{"formula": "CSi8Sn", "sg": "R3m", "xc": "r²SCAN+SOC", "conventional cell volume (hexagonal axes) [Å³]": 583.0, "number of formula units Z": 3}
{"formula": "HfO6Pb2Zr", "sg": "P4mm", "xc": "MACE-MPA-0+D3(BJ) (machine-learned potential)", "conventional cell volume [Å³]": 146.1, "number of formula units Z": 1, "volume per atom [Å³]": 14.61}
{"formula": "Co2Fe3Pt7", "sg": "P-4m2", "xc": "MACE-MPA-0 (machine-learned potential)", "conventional cell volume (Z = 1) [Å³]": 171.1}
{"formula": "Be2HgS4Zn", "sg": "Cm", "xc": "DFT (r2SCAN)", "conventional cell volume [Å³]": 293.6, "number of formula units Z": 2}
{"formula": "In3Te", "sg": "P4/mmm", "xc": "DFT (r2SCAN)", "conventional cell volume [Å³]": 115.1, "number of atoms in the cell": 4}
{"formula": "AlC2Nb4", "sg": "Cmcm", "xc": "DFT-PBEsol", "conventional cell volume (28 atoms) [Å³]": 385.3}
{"formula": "CN3Nb2Zr2", "sg": "P4mm", "xc": "HSEsol", "conventional cell volume (Z = 1) [Å³]": 89.48, "volume per atom [Å³]": 11.18}
{"formula": "CsK2S4V", "sg": "P-4", "xc": "r²SCAN+rVV10", "conventional cell volume [Å³]": 483.8, "number of atoms in the cell": 16}
{"formula": "Br3PbTl", "sg": "Cmcm", "xc": "r²SCAN+rVV10", "conventional cell volume (Z = 4) [Å³]": 678.4}
{"formula": "CuSc3O6", "sg": "P-1", "xc": "DFT (r2SCAN)", "conventional cell volume (Z = 2) [Å³]": 228.6}
{"formula": "Ge3Mo2Si3Ti", "sg": "C2", "xc": "PET-OMAD-S (machine-learned potential)", "conventional cell volume (Z = 2) [Å³]": 255.2, "volume per atom [Å³]": 14.18}
{"formula": "AlPd2SbZr2", "sg": "I-42d", "xc": "DFT-PBEsol", "conventional cell volume [Å³]": 484.3, "number of formula units Z": 4, "volume per atom [Å³]": 20.18}
{"formula": "L12 trinickel silicide", "xc": "DFT (r2SCAN)", "conventional cell volume (Z = 1) [Å³]": 41.61, "volume per atom [Å³]": 10.40}
{"formula": "PbPdS2", "sg": "Imma", "xc": "DFT (r2SCAN)", "conventional cell volume [Å³]": 358.2, "number of atoms in the cell": 16}
{"formula": "CaNi2Th2", "sg": "P63/mmc", "xc": "r²SCAN+rVV10", "conventional cell volume [Å³]": 278.9, "number of atoms in the cell": 10, "volume per atom [Å³]": 27.89}
{"formula": "BaSeSr3Te3", "sg": "Amm2", "xc": "hybrid DFT (HSE06)", "conventional cell volume [Å³]": 596.9, "number of formula units Z": 2}
{"formula": "Ge2Pt2U", "sg": "P4/nmm", "xc": "DFT (r2SCAN)", "conventional cell volume [Å³]": 186.0, "number of atoms in the cell": 10}
{"formula": "wurtzite CdTe", "sg": "P63mc", "xc": "Stillinger-Weber (force field)", "conventional cell volume [Å³]": 135.9, "number of atoms in the cell": 4}
{"formula": "Cd4SeTeS2", "sg": "Amm2", "xc": "DFT (LDA)", "conventional cell volume [Å³]": 436.8, "number of atoms in the cell": 16}
{"formula": "Ca2HNi9Zn", "sg": "Cmm2", "xc": "DFT (r2SCAN)", "conventional cell volume [Å³]": 332.8, "number of atoms in the cell": 26}
{"formula": "MgSr", "sg": "Pm-3m", "xc": "DFT (r2SCAN)", "conventional cell volume [Å³]": 73.88, "number of atoms in the cell": 2, "volume per atom [Å³]": 36.94}
{"formula": "MgMnNb6", "sg": "Pm-3", "xc": "MACE-MPA-0 (machine-learned potential)", "conventional cell volume [Å³]": 142.2, "number of atoms in the cell": 8, "volume per atom [Å³]": 17.78}
{"formula": "TiNi (titanium nickelide)", "sg": "P4/nmm", "xc": "DFT-PBEsol", "conventional cell volume (Z = 2) [Å³]": 52.55}
{"formula": "Ba5Zn3Al2Bi", "sg": "P-6m2", "xc": "DFT-PBEsol", "conventional cell volume (Z = 1) [Å³]": 337.5, "volume per atom [Å³]": 30.68}